PbHgBr₄ (space group C2/m) by optB86b-vdW -> formation energy from the elements -0.64 eV/atom